- MoZrN (space group #129), uniaxial [110] strain of +1%, laterally clamped: r²SCAN λ 0.510, electronic mean free path at T = 300 K 6.917 nm
- Y3ZrO (space group Pm-3m): r²SCAN λ 0.506, electronic mean free path at T = 300 K 2.956 nm
- NbW2CN2 (space group #44): r²SCAN λ 0.435, electronic mean free path at T = 300 K 6.429 nm
- MoW2Si (space group #40), lattice parameters set to V2MoSi values: r²SCAN λ 0.358, electronic mean free path at T = 300 K 10.61 nm